DFT results

Sb2O2(SO4) in P21212 / r2SCAN and r2SCAN+rVV10 (remark: signs depend on the cell's orientation) / electrons' part of the Pockels coefficient (r41): -0.31 pm/V / electrons' part of the Pockels coefficient (r52): -0.32 pm/V / electrons' part of the Pockels coefficient (r63): -0.27 pm/V